formula & space group & method & remark & result \\
\hline
pyrite-type silicon(IV) oxide & Pa-3 & DFT (r2SCAN) & - & volume of the conventional unit cell 87.72 Å³; number of formula units Z 4 \\
Hf4Ba5Te13 & I4/mmm & DFT (PBEsol) & - & unit cell volume 1537 Å³; number of atoms in the cell 44; volume per atom 34.94 Å³ \\
TiPt2MgO4 & C2/m & DFT (r2SCAN) & - & cell volume V (Z = 2) 183.5 Å³ \\
V5GeSi2 & I4/mcm & DFT (r2SCAN) & - & cell volume (Z = 4) 423.7 Å³ \\
hcp holmium & P63/mmc & DFT (PBE) & - & conventional cell volume 62.84 Å³; number of atoms in the cell 2 \\
dibismuth tetroxide (BiO2) & C2/c & r2SCAN+rVV10 & - & unit cell volume 335.5 Å³; number of atoms in the cell 24 \\
ZnAg3KS3 & P-6c2 & r2SCAN+rVV10 & - & cell volume 362.4 Å³; number of atoms in the cell 16; volume per atom 22.65 Å³ \\
Ba2NBr & P-3m1 & r2SCAN+rVV10 & - & unit cell volume (4 atoms) 112.1 Å³; volume per atom 28.02 Å³ \\
Cu2GeO2 & C2/c & MACE-MPA-0 (machine-learned potential) & - & unit cell volume 266.8 Å³; number of atoms in the cell 20 \\
Pt2SSe3 & Cm & r2SCAN+D3(BJ) & - & unit cell volume 492.5 Å³; number of atoms in the cell 24 \\
ScNbO4 & P21 & hybrid DFT (HSE06) & - & unit-cell volume (Z = 2) 142.2 Å³; volume per atom 11.85 Å³ \\
AgPtPd2 & R-3m & DFT (r2SCAN) & - & cell volume V (hexagonal axes) 185.9 Å³; number of atoms in the cell 12 \\
lithium metaborate (LiBO2) & Pnma & DFT (r2SCAN) & - & cell volume V (16 atoms) 153.1 Å³ \\
GaHf3N & Cmcm & r2SCAN+rVV10 & - & cell volume V 323.6 Å³; number of formula units Z 4 \\
LuTi2Ir2 & I4/mmm & DFT (PBEsol) & - & cell volume V 184.7 Å³; number of atoms in the cell 10 \\
AlSc2 & P63/mmc & rVV10 & - & conventional cell volume (6 atoms) 126.9 Å³ \\
Sn3GeSi2 & Imm2 & PET-OMAD-S (machine-learned potential) & - & unit cell volume (Z = 2) 328.1 Å³ \\
MgSc4O & C2/c & DFT (r2SCAN) & - & volume of the unit cell 478.1 Å³; number of formula units Z 4 \\
rutile MnF2 & P42/mnm & MACE-MPA-0 (machine-learned potential) & - & unit cell volume 83.62 Å³; number of formula units Z 2 \\
C14H12O8S4 & P-1 & r2SCAN+D3(BJ) & - & conventional cell volume 419.7 Å³; number of atoms in the cell 38; volume per atom 11.04 Å³ \\
manganese diboride (MnB2) & P63/mmc & hybrid DFT (HSE06) & doubtful & unit cell volume 102.5 Å³; number of atoms in the cell 12 \\
ZnPb2S3 & Amm2 & SevenNet-0 (machine-learned potential) & - & conventional cell volume (Z = 4) 605.5 Å³; volume per atom 25.23 Å³ \\
La2SrSnO6 & R-3 & DFT (PBEsol) & - & cell volume V (hexagonal axes, Z = 3) 466.3 Å³ \\
SnSc3 & P63/mmc & DFT (r2SCAN) & - & unit cell volume (Z = 2) 182.3 Å³ \\